Calculated properties

orthorhombic Cd1 S2 Y4 in Cmcm, #63 | r2SCAN | computed electronic band gap: 0.00 eV
rhombohedral La1 S2 Tl1 in R-3m, #166 | r2SCAN+rVV10 | computed electronic band gap: 2.24 eV
orthorhombic O3 Pt1 Yb1 in Cmcm, #63 | HSE06 | computed electronic band gap: 0.67 eV
InAlN2 in R-3m, at 2.5 GPa | PBEsol | computed electronic band gap: 2.03 eV [experiment: Al0.5In0.5N (alloy, wurtzite, P63mc): optical gap 2.56 eV (film, sputtered on sapphire, degenerate n-type 10^20-10^21 cm-3, Burstein-Moss shifted)]